First-principles data

chromium arsenide (Cr₃As) (Pm-3n)
functional: r2SCAN
remark: metallic, and in good metals electrons carry most of the heat
ratio of bulk to shear moduli (K/G): 0.60
speed of sound (longitudinal): 4.58 km/s
S-wave velocity VS: 3.29 km/s
average sound speed v_avg: 3.56 km/s
Debye temperature θD: 449 K
minimum lattice thermal conductivity: 1.1 W m⁻¹ K⁻¹

strontium chromium oxide (SrCr₂O₄) (Pmmn)
functional: r2SCAN+U
ratio of bulk to shear moduli (K/G): 2.13
speed of sound (longitudinal): 6.73 km/s
S-wave velocity VS: 3.61 km/s
average sound speed v_avg: 4.03 km/s
Debye temperature θD: 517 K
minimum lattice thermal conductivity: 1.4 W m⁻¹ K⁻¹

t-AlF₃
functional: r2SCAN
ratio of bulk to shear moduli (K/G): 1.51
speed of sound (longitudinal): 8.61 km/s
S-wave velocity VS: 5.10 km/s
average sound speed v_avg: 5.65 km/s
Debye temperature θD: 742 K
minimum lattice thermal conductivity: 2.0 W m⁻¹ K⁻¹

As3 La6 P2 Se1 (C2/m)
functional: r2SCAN+rVV10
remark: metallic, and in good metals electrons carry most of the heat
ratio of bulk to shear moduli (K/G): 1.66
speed of sound (longitudinal): 4.84 km/s
S-wave velocity VS: 2.80 km/s
average sound speed v_avg: 3.11 km/s
Debye temperature θD: 303 K
minimum lattice thermal conductivity: 0.62 W m⁻¹ K⁻¹

rubidium gold telluride (RbAuTe) (P6₃/mmc)
functional: r2SCAN+rVV10
ratio of bulk to shear moduli (K/G): 1.91
speed of sound (longitudinal): 2.88 km/s
S-wave velocity VS: 1.60 km/s
average sound speed v_avg: 1.78 km/s
Debye temperature θD: 166 K
minimum lattice thermal conductivity: 0.33 W m⁻¹ K⁻¹

SrPdSn2Ge (I4mm)
functional: r2SCAN
remark: metallic, and in good metals electrons carry most of the heat
ratio of bulk to shear moduli (K/G): 2.50
speed of sound (longitudinal): 3.90 km/s
S-wave velocity VS: 1.99 km/s
average sound speed v_avg: 2.23 km/s
Debye temperature θD: 229 K
minimum lattice thermal conductivity: 0.52 W m⁻¹ K⁻¹

bismuth niobium oxide (BiNb₂O₆) (C2/m)
functional: r2SCAN
remark: metallic, and in good metals electrons carry most of the heat
ratio of bulk to shear moduli (K/G): 2.43
speed of sound (longitudinal): 5.53 km/s
S-wave velocity VS: 2.85 km/s
average sound speed v_avg: 3.19 km/s
Debye temperature θD: 392 K
minimum lattice thermal conductivity: 1.1 W m⁻¹ K⁻¹

barium platinum zirconium oxide (Ba₂PtZrO₆) (Fm-3m)
functional: r2SCAN
ratio of bulk to shear moduli (K/G): 1.80
speed of sound (longitudinal): 6.21 km/s
S-wave velocity VS: 3.51 km/s
average sound speed v_avg: 3.90 km/s
Debye temperature θD: 484 K
minimum lattice thermal conductivity: 1.3 W m⁻¹ K⁻¹

CuAgZn₆ intermetallic (Pmm2)
functional: r2SCAN
remark: metallic, and in good metals electrons carry most of the heat
ratio of bulk to shear moduli (K/G): 2.19
speed of sound (longitudinal): 4.56 km/s
S-wave velocity VS: 2.43 km/s
average sound speed v_avg: 2.71 km/s
Debye temperature θD: 335 K
minimum lattice thermal conductivity: 0.90 W m⁻¹ K⁻¹

nickel zinc silicide (Ni₅Zn₂Si) (I4/mmm)
functional: r2SCAN
remark: metallic, and in good metals electrons carry most of the heat
ratio of bulk to shear moduli (K/G): 2.60
speed of sound (longitudinal): 5.88 km/s
S-wave velocity VS: 2.97 km/s
average sound speed v_avg: 3.33 km/s
Debye temperature θD: 445 K
minimum lattice thermal conductivity: 1.3 W m⁻¹ K⁻¹

MgScInS4 (Imma)
functional: r2SCAN
ratio of bulk to shear moduli (K/G): 2.53
speed of sound (longitudinal): 5.86 km/s
S-wave velocity VS: 2.98 km/s
average sound speed v_avg: 3.34 km/s
Debye temperature θD: 356 K
minimum lattice thermal conductivity: 0.84 W m⁻¹ K⁻¹

zirconium iridium zinc germanide (ZrIr₄Zn₂Ge) (P4/mmm)
functional: r2SCAN
remark: metallic, and in good metals electrons carry most of the heat
ratio of bulk to shear moduli (K/G): 2.71
speed of sound (longitudinal): 4.81 km/s
S-wave velocity VS: 2.39 km/s
average sound speed v_avg: 2.68 km/s
Debye temperature θD: 326 K
minimum lattice thermal conductivity: 0.89 W m⁻¹ K⁻¹